First-principles data

compound, theory, remark, vibrational thermal conductivity κ_vib (300 K) [W/(m·K)]
amorphous Fe57Co21Ta12Cr10, r2SCAN, a learned potential made the glass; this method failed its lab check, 0.73